* YAl3O6 [R-3]: HSE06 volume of the unit cell (hexagonal axes) 313.3 Å³, number of atoms in the cell 30, volume per atom 10.44 Å³
* Ba2TeI [No. 166]: r²SCAN+rVV10 conventional cell volume (hexagonal axes, Z = 3) 507.1 Å³
* ZnB2S4 [I-4]: r²SCANh unit cell volume (Z = 2) 219.1 Å³
* CsCl-type LaCd: r2SCAN volume of the unit cell 60.90 Å³, number of atoms in the cell 2